| Compound | Symmetry | System | Method | Remark | Result |
|---|---|---|---|---|---|
| Zr₂ScAs₃ | C2/m | - | r2SCAN | - | absorption of a small sphere in water (400 to 700 nm) 13 μm²/μm³; absorption of a small sphere in water (700 to 1350 nm) 8.6 μm²/μm³ |
| a-Se-Sb (47 at.% Sb, balance Se) | - | - | r²SCAN+rVV10 | a learned potential made the glass | density 5.34 g/cm³ |
| 3R-tungsten disulfide | R3m | V_W center | r²SCAN+rVV10 with HSE06 band edges | further charges may be stable | transition level above valence band (0/-1) 0.32 eV; transition level below conduction band (0/-1) 1.29 eV; transition level above valence band (-1/-2) 0.81 eV; transition level below conduction band (-1/-2) 0.80 eV; transition level above valence band (-2/-3) 1.33 eV; transition level below conduction band (-2/-3) 0.28 eV |
| Ni3Mo5N8 | P63/mmc | - | r2SCAN | - | largest atomic moment 1.22 μB; magnetisation 0.00 T; size of the spin polarisation at Fermi level 0.00 %; lead of parallel spins over the best other order -7 meV per magnetic atom |
| ZnIrRhZr | F4̄3m | - | r2SCAN | - | colour CIELAB (L*) 75; colour CIELAB (a*) -4; colour CIELAB (b*) 9; colour CIELAB (C*) 10 |
| Co₃YO₆ | C2/m | (101̄) face, terminated by 3 O over YCo₃ | r²SCAN+U | - | surface energy 1.47 J/m2 |
| In₂Co₃Ge | Cmmm | - | LDA | - | formation energy 0.03 eV/atom |
| AlZn₂Au₄Sr | R3̄m | - | r2SCAN | - | nearest neighbours (Au–Zn) 2.60 Å; nearest neighbours (Au–Al) 2.61 Å; nearest neighbours (Sr–Au) 3.26 Å |
| Ge₂MoF₈ | P1̄ | - | HSE06 | - | sizes of the largest moments within atomic spheres (Mo) 1.07 μB |
| NiLiNaRbO₂ | I4̄m2 | - | AM05 | - | net magnetic moment 0.17 μB/atom |
| Mg2HgF6 | P-31m | - | an optimally tuned hybrid (PBE-based) | - | tuned share of exact exchange at short range 43.8 %; spread of the Wannier function that it's tuned on 0.55 Å² |
| InMo₄GeC₂ | P6̄m2 | (112̄0) face, d_slab = 7.8 Å | HSE06 | - | calculated band gap 0.00 eV |
| Ti₂LiIO₆ | R3 | - | r²SCAN+rVV10 | - | hole mass (harmonic mean over directions) 0.808 m_e |
| Al₂CoPt₂ | I4/mmm | - | AM05 | doubtful: it includes the strain energy of another functional's geometry | formation energy -0.52 eV/atom |
| ThRb₂TeO₆ | Fm3̄m | - | HSE06 | - | calculated least direct gap 4.85 eV; calculated band gap with spin-orbit coupling 4.83 eV; calculated least direct gap with spin-orbit coupling 4.86 eV |
| kieserite-type CoSeO₄·H₂O | - | evaluated at temperature T = 300 K | r²SCAN+U | - | frequency below which heat is carried (50%) 60 cm-1 |